DFT results

Task: estimate the r²SCAN+rVV10 result for BiInCo₂Nb₂ in I4̄2d, tetragonal.
Answer: net moment per formula unit 0.00 μB

Task: estimate the DFT-LDA result for Cu₅V in P2/m, monoclinic (remark: another spin order may be lower).
Answer: net moment per formula unit 2.06 μB

Task: estimate the GGA-PBEsol result for FeTlO3 in R-3 (remark: not the ground state).
Answer: net moment per formula unit 2.29 μB

Q: What does r²SCAN give for defect chalcopyrite Ga₂CdTe₄?
A: The net moment per formula unit is 0.00 μB.